Computed values

[HSE06+SOC] rhombohedral Nb2Ru3Si2 (space group R3m, no. 160), p-type carriers: 900 K Seebeck coefficient when doped to 1e+18 carriers per cubic centimeter = -85 uV/K, 900 K Seebeck coefficient when doped to 1e+19 carriers per cubic centimeter = 414 uV/K, 900 K Seebeck coefficient when doped to 1e+20 carriers per cubic centimeter = 345 uV/K, 900 K Seebeck coefficient when doped to 1e+21 carriers per cubic centimeter = 182 uV/K